Calculated properties

We ran DFT-r2SCAN on YIrB (space group #187) and found that its shear modulus G is 36.9 GPa, its elastic modulus is 103 GPa, its Poisson's ratio ν is 0.39, its crystal density is 9.74 g/cc, its bulk modulus is 149 GPa and its universal elastic anisotropy (AU) is 0.31.
We ran DFT-r2SCAN on B2 ErMg and found that its shear modulus G is 25.9 GPa, its elastic modulus is 65.5 GPa, its Poisson's ratio ν is 0.26, its crystal density is 5.98 g/cc, its bulk modulus is 46.1 GPa and its universal elastic anisotropy (AU) is 3.3.
We ran r2SCAN+rVV10 on KLi2PSe4 (space group I-42m) and found that its shear modulus G is 15.7 GPa, its elastic modulus is 39.7 GPa, its Poisson's ratio ν is 0.27, its crystal density is 3.42 g/cc, its bulk modulus is 27.4 GPa and its universal elastic anisotropy (AU) is 0.32.
We ran DFT-r2SCAN on Hf4Co3Rh (space group #166) and found that its shear modulus G is 79.0 GPa, its elastic modulus is 204 GPa, its Poisson's ratio ν is 0.29, its crystal density is 12.6 g/cc, its bulk modulus is 161 GPa and its universal elastic anisotropy (AU) is 0.00.
We ran DFT-r2SCAN on Sc2Sn5 (space group #59) and found that its shear modulus G is 39.5 GPa, its elastic modulus is 99.1 GPa, its Poisson's ratio ν is 0.26, its crystal density is 6.71 g/cc, its bulk modulus is 67.0 GPa and its universal elastic anisotropy (AU) is 0.37.
We ran DFT-r2SCAN on BaNi3Ga2 (space group #191) and found that its shear modulus G is 44.8 GPa, its elastic modulus is 117 GPa, its Poisson's ratio ν is 0.30, its crystal density is 7.58 g/cc, its bulk modulus is 97.5 GPa and its universal elastic anisotropy (AU) is 0.08.
When SnSi3O8 (space group #154) is calculated with DFT-r2SCAN, the shear modulus G is 27 GPa and the elastic modulus is 64 GPa.
We ran r2SCAN+rVV10 on PtRuSbTe3 (space group #4) and found that its shear modulus G is 62 GPa and its elastic modulus is 158 GPa.
When Sc4AsS3 (space group #139) is calculated with r2SCAN+rVV10, the shear modulus G is 64 GPa and the elastic modulus is 159 GPa.
When BaMg2AuGe (space group I4mm) is calculated with DFT-r2SCAN, the shear modulus G is 29.0 GPa, the elastic modulus is 73.2 GPa, the Poisson's ratio ν is 0.26, the crystal density is 6.08 g/cc, the bulk modulus is 51.6 GPa and the universal elastic anisotropy (AU) is 0.28.
When Sr5Cu2O8 (space group #139) is calculated with DFT-r2SCAN, the shear modulus G is 48 GPa and the elastic modulus is 125 GPa.
When GdNiC2 (space group #38) is calculated with DFT-r2SCAN, the shear modulus G is 100 GPa, the elastic modulus is 249 GPa, the Poisson's ratio ν is 0.24, the crystal density is 8.01 g/cc, the bulk modulus is 154 GPa and the universal elastic anisotropy (AU) is 0.35.